Computed values

Within r2SCAN, SrHg₃ [P6₃/mmc] is found to have a spectral width of the indefinite-permittivity range of 0.00 eV and an interband ε_2 averaged over 800–2500 nm of 28.

Sc₂CoPd [P4/mmm] was studied in r2SCAN, where its spectral width of the indefinite-permittivity range equals 0.00 eV and its interband ε_2 averaged over 800–2500 nm equals 18.